{"formula": "m-HfO2", "case": "defect pair of strontium replacing hafnium and yttrium replacing hafnium", "xc": "HSE06", "remark": "the host may rearrange around Sr_Hf–Y_Hf(0)", "net spin moment at charge 0 [Bohr magnetons]": 1}
{"formula": "m-ZrO2", "case": "defect pair of yttrium replacing zirconium and fluorine at an interstitial site", "xc": "HSE06", "remark": "Y_Zr–F_i can rearrange into a lower defect", "net spin moment at charge -2 [Bohr magnetons]": 0}